Simulation summary

formula	space group	theory	result
IrFe14Cr	#65	r2SCAN with spin–orbit coupling	spin-only magnetisation 2.12 T
Pd7Li(111) slab	#225	DFT-r2SCAN	surface energy γ 1.48 J/m²
GeI3	R-3	GW (G0W0 from r2SCAN)	calculated VBM–CBM gap 3.91 eV
potassium hexafluoroarsenate(V) (KAsF6)	#166	DFT-r2SCAN	electron effective mass in the ab plane 0.90 m_0; me*[001] 0.88 m_0
Pd4CaAs3	#123	DFT-r2SCAN	real relative permittivity (n² − k²) at 633 nm 0.23; imaginary part of the dielectric function at 633 nm 11
InAg3LiBa2Ge3	#115	PET-OMat-S (machine-learned potential)	average volume per atom 24.6 Å³ per atom
CuRb2BrCl3	#41	r2SCAN+rVV10	magnetization M 0.00 μ_B/atom
GaCa3N	#221	DFT-r2SCAN	unscreened Drude ħω_p 3.65 eV; lowest plasmon excitation energy 7.02 eV; solar absorptivity of the opaque material 61 %; visible transmittance T_vis at a film thickness of 10 nm 64 %; interband ε2 averaged over 800–2500 nm 8.7
TiIr4Zn2Ge	P4/mmm	DFT-r2SCAN	Bader volume averaged over Ti sites 8.5 Å^3; Bader volume averaged over Ir sites 18.1 Å^3; Bader volume averaged over Zn sites 9.6 Å^3; Bader volume averaged over Ge sites 11.0 Å^3
MoB2S4	#187	r2SCAN+rVV10	average volume per atom 15.6 Å³ per atom
Ga2MoO6	P42/mnm	DFT-r2SCAN	elastic modulus c11 281 GPa; elastic modulus c12 190 GPa; elastic modulus c13 152 GPa; elastic modulus c33 452 GPa; elastic modulus c44 102 GPa; elastic modulus c66 202 GPa
Pd4CaP3	#123	DFT-r2SCAN	elastic modulus c11 197 GPa; elastic modulus c12 87.6 GPa; elastic modulus c13 111 GPa; elastic modulus c33 219 GPa; elastic modulus c44 48.1 GPa; elastic modulus c66 36.4 GPa